First-principles data

compound & space group & method & result \\
\hline
MoTe$_6$O$_6$F$_{30}$ & P$\bar{1}$ & r2SCAN+rVV10 & unit cell volume 571.0 Å³; number of atoms in the cell 43; volume per atom 13.28 Å³ \\
AlBPN & I212121 & r2SCAN+D3(BJ) & unit cell volume (16 atoms) 178.0 Å³ \\
Th$_3$Pt$_4$ & R$\bar{3}$ & r2SCAN & unit cell volume (hexagonal axes, 42 atoms) 954.7 Å³ \\
β-Ni3Sb & Fm-3m & MACE-MPA-0 (machine-learned potential) & unit cell volume (16 atoms) 207.3 Å³; volume per atom 12.96 Å³ \\
Cs$_2$AgRhCl$_6$ & Fm$\bar{3}$m & PBEsol & unit cell volume 1004 Å³; number of formula units Z 4 \\
TiMoB$_4$ & Immm & PBEsol & unit cell volume 101.4 Å³; number of atoms in the cell 12; volume per atom 8.450 Å³ \\
zincblende aluminum phosphide & - & PBE & unit cell volume 166.7 Å³; number of atoms in the cell 8 \\
CH$_3$Cl & Cmc2$_1$ & PET-OMAD-S+D3(BJ) (machine-learned potential) & unit cell volume (Z = 4) 214.6 Å³; volume per atom 10.73 Å³ \\
ordered Ta$_{0.5}$Nb$_{0.5}$Si$_2$ & Cm & PET-MAD-S 1.6 (machine-learned potential) & unit cell volume (12 atoms) 194.9 Å³; volume per atom 16.25 Å³ \\
(POBr$_3$)(P$_4$O$_8$) & P1 & r2SCAN+D4 & unit cell volume (Z = 1) 322.8 Å³; volume per atom 18.99 Å³ \\
Zr2V2PtSe10 & P3m1 & r2SCAN+rVV10 & unit cell volume (Z = 1) 341.6 Å³; volume per atom 22.77 Å³ \\
ruthenium aluminide & Pm & MACE-MPA-0 (machine-learned potential) & unit cell volume (8 atoms) 111.2 Å³ \\